Calculated properties

formula	space group	functional	magnetization M [Bohr magnetons per atom]
tetragonal CaPb	P4/mmm, #123	r2SCAN+rVV10	0.00